First-principles data

| Compound | Space group | Method | Remark | Magnetic moment per formula unit [μB] |
|---|---|---|---|---|
| Mg5TiAl2 intermetallic | C222 | DFT-HSE06 | another spin order may be lower | 2.08 |
| Ca2MnZnSb2F2 | P-4m2 | DFT-r2SCAN | - | 0.00 |
| molybdenum bromide (MoBr3) | Pmmn | PBE+U | in its own antiferromagnetic order | 0.00 |
| CsSn2Bi2 intermetallic | I4/mmm | r2SCAN+rVV10 | - | 0.00 |
| molybdenum vanadium telluride (MoVTe4) | P-6m2 | r2SCAN+rVV10 | - | 1.00 |
| manganese gold fluoride (MnAuF3) | P1 | r2SCAN+U | the magnetic order is undecided | 3.49 |
| CuGaSeS | Cc | DFT-HSE06 | - | 0.00 |
| Mn13Ge2 | P-3m1 | DFT-r2SCAN | - | 0.00 |
| NbMnAuSnSi | P21/m | DFT-r2SCAN | - | 0.00 |
| ThAu2Pb intermetallic | Fm-3m | DFT-PBE | - | 0.00 |
| CsPrRu4SiAs3 | P4mm | DFT-r2SCAN | 4f moments left out | 0.00 |
| MnGaGe | P4/nmm | DFT (LDA) | other calculations of this phase find no net moment | 1.44 |
| sodium yttrium sulfide (NaYS2) | R-3m | r2SCAN+rVV10 | - | 0.00 |
| iron indium aluminum oxide (FeIn2AlO6) | P-6m2 | r2SCAN+U | - | 0.00 |
| Ac4GeTe3 | Cmmm | DFT-PBEsol | - | 0.00 |
| double perovskite Cs2BiCuCl6 | - | r2SCAN+rVV10 | - | 0.00 |